When CaLa2Cu2O6 (I4/mmm) is calculated with r2SCAN, the Pugh's ratio B/G is 1.98, the speed of longitudinal sound waves is 6.22 km s⁻¹, the transverse speed of sound is 3.42 km s⁻¹, the average speed of sound is 3.81 km s⁻¹, the ΘD is 486 K and the amorphous limit of the lattice thermal conductivity is 1.3 W/mK.